Calculated properties

According to PBEsol, AlGa$_3$N$_2$P$_2$ [P3m1] has an elastic constant C$_{44}$ of 46.17 GPa, a Voigt-Reuss-Hill Poisson ratio ν$_{VRH}$ of 0.285, an empirically estimated Vickers hardness of 8.414 GPa, a polycrystalline longitudinal sound velocity of 6.529 km/s, a transverse acoustic velocity v$_T$ in polycrystalline form of 3.578 km/s and an elastic Debye temperature θ$_D$ of 475.8 K.